Crystal, Space group, Method, Result
SrAl₂SnO₆, "R32, no. 155", rigid-ion Morse (force field), "unit-cell volume (hexagonal axes, 30 atoms) 315.4 Å³; volume per atom 10.51 Å³"
Tm₄PtGe₃, "Pmm2, no. 25", DFT-r2SCAN, volume of the unit cell 173.1 Å³; number of atoms in the cell 8
Mg2SnGeO4, Cm, DFT-PBEsol, volume of the unit cell (16 atoms) 204.4 Å³
Cs₃Nd₂HoTe₆, "C2/m, no. 12", r2SCAN+rVV10, unit-cell volume (Z = 2) 964.6 Å³
Bi₂CoTe₅, "P1̄, no. 2", r2SCAN+rVV10, unit-cell volume (Z = 4) 1005 Å³
Ag3SbSe4, Pmn21, DFT-HSE06, unit-cell volume (Z = 2) 447.8 Å³; volume per atom 27.99 Å³
K2SiO3, P21/c, DFT-PBEsol, conventional cell volume (Z = 12) 1197 Å³
Hg₃WN₄, "I4̄2m, no. 121", PET-OMAD-S (machine-learned potential), unit-cell volume (16 atoms) 250.3 Å³